Simulation summary

hexagonal ZnSc₂N (P6₃/mmc, #194), (0001) surface by r2SCAN => surface energy 1.43 J/m2
monoclinic SnZrPb₂O₆ (Pm, #6), under biaxial strain of +0.75% in the (001) plane by PBEsol => volume 14.3 Å³/atom
amorphous Sb36In17Te47 by r²SCAN with HSE06's shift (remark: a learned potential made the glass) => refractive index at 1550 nm 4.964
tetragonal MoSrO₃ (P4/mmm, #123), O 1s, reference: IrO2, in space group 136 by r2SCAN => binding energy from the Fermi level 530.28 eV, binding energy shift 0.28 eV, initial state part of the shift -0.21 eV, screening part of the shift 0.49 eV
orthorhombic CoYCsS₃ (Cmcm, #63) by r²SCAN+rVV10 => density 3.94 g/cm³, energy above competing phases -1 meV/atom, cohesive energy 4.83 eV/atom
monoclinic Ni₂Y₅ (C2/c, #15) by r2SCAN => nearest neighbours (Y–Ni) 2.71 Å
FeGa2S4 (P-42m) by HSE06 (remark: not the ground state) => calculated band gap 2.38 eV
rhombohedral Al₄CdAs₄Se (R3m, #160) by r2SCAN => lattice thermal conductivity along a at 300 K by the Boltzmann equation in r2SCAN 21.21 W/(m K), lattice thermal conductivity along b at 300 K by the Boltzmann equation in r2SCAN 21.21 W/(m K), lattice thermal conductivity along c at 300 K by the Boltzmann equation in r2SCAN 5.53 W/(m K), free path beyond which half of the heat is carried at 300 K by the Boltzmann equation in r2SCAN 80.5 nm, mean lattice thermal conductivity with one isotope of each element at 300 K by the Boltzmann equation in r2SCAN 16.12 W/(m K), share of the heat-carrying phonons' scattering that is by four-phonon collisions at 300 K by the Boltzmann equation in r2SCAN 15.7 %